[PET-OMat-S (machine-learned potential)] Al4BAs3Sb2 (R3m): conventional cell volume (hexagonal axes) = 727.5 Å³, number of atoms in the cell = 30
[GFN1-xTB (tight binding)] InGaP2 (R3m): conventional cell volume (hexagonal axes) = 579.1 Å³, number of formula units Z = 6
[DFT-PBEsol] Cd3ZnMg2S2Se4 (P1, triclinic): conventional cell volume = 302.4 Å³, number of formula units Z = 1
[DFT-PBEsol] MnCoIrSn (Pmmm): conventional cell volume (4 atoms) = 56.79 Å³
[DFT (r2SCAN)] La5Ir2Cu intermetallic (I4/mcm, tetragonal): conventional cell volume (32 atoms) = 890.6 Å³
[SOGGA11] NbCoNiAl intermetallic (F-43m, cubic): conventional cell volume = 217.8 Å³, number of formula units Z = 4
[DFT (r2SCAN)] Zn2InGa3 intermetallic (C2/m, monoclinic): conventional cell volume = 471.6 Å³, number of formula units Z = 4, volume per atom = 19.65 Å³
[HSE03] hafnium titanium ruthenium nitride (Hf2TiRuN4) (P2/m, monoclinic): conventional cell volume (Z = 1) = 84.76 Å³
[r2SCAN+U] iron aluminum vanadium oxide (Fe2AlVO6) (P1, triclinic): conventional cell volume (Z = 1) = 98.40 Å³, volume per atom = 9.840 Å³
[DFT (r2SCAN)] TaCo2B4 (Immm): conventional cell volume (Z = 2) = 116.8 Å³
[PET-OMat-S (machine-learned potential)] Zr3TaSn2 intermetallic (P-3m1, trigonal): conventional cell volume = 128.4 Å³, number of atoms in the cell = 6
[PET-OMat-S (machine-learned potential)] magnesium lead zinc selenide (MgPb2ZnSe4) (P-42m, tetragonal): conventional cell volume = 258.7 Å³, number of atoms in the cell = 8, volume per atom = 32.34 Å³
[DFT (r2SCAN)] ScHf4In5 intermetallic (P4/mmm, tetragonal): conventional cell volume = 214.9 Å³, number of formula units Z = 1
[DFT-PBE] AgSiF6 (P-1): conventional cell volume (8 atoms) = 107.6 Å³
[r2SCAN+rVV10] PdAgSb (F-43m): conventional cell volume (Z = 4) = 245.5 Å³
[r2SCAN+D4] C12H11BNF3 (P1, triclinic): conventional cell volume = 283.1 Å³, number of atoms in the cell = 28